Simulation summary

Within PET-OMAD-S (machine-learned potential), Be2SnPbSb4 (space group I-4) is found to have a unit-cell volume of 448.3 Å³, a number of atoms in the cell of 16 and a volume per atom of 28.02 Å³. Gd5Bi3O12 (space group Im-3m, #229) was studied in r2SCAN meta-GGA, where its conventional cell volume equals 1310 Å³ and its number of formula units Z equals 4. Within r2SCAN+U, BaCaVF7 (space group P21/c, #14) is found to have a cell volume (Z = 4) of 571.2 Å³ and a volume per atom of 14.28 Å³. Within r2SCAN meta-GGA, Na3Sm2TmS6 (space group C2/m, #12) is found to have a unit-cell volume (24 atoms) of 554.6 Å³ and a volume per atom of 23.11 Å³.